| formula | space group | theory | bulk modulus [GPa] |
|---|---|---|---|
| RaFe2(PO4)2 | P21/c | r²SCAN+U | 76 |
| Mn<sub>5</sub>Al<sub>2</sub>B<sub>2</sub> | Cmce | r2SCAN | 122 |
| Ag<sub>2</sub>AlBO<sub>4</sub> | I-4 | r2SCAN | 159 |
| Y3PdAg2In3 | P-62m | r2SCAN | 84 |
| In<sub>6</sub>NP<sub>3</sub>As<sub>2</sub> | Cm | GFN1-xTB (tight binding) | 59 |
| PdZnIn | I4/mmm | r2SCAN | 98 |
| monoclinic Ba<sub>2</sub>BiTaO<sub>6</sub> | - | r2SCAN | 137 |
| Pd<sub>5</sub>CdP | P4/mmm | r2SCAN | 164 |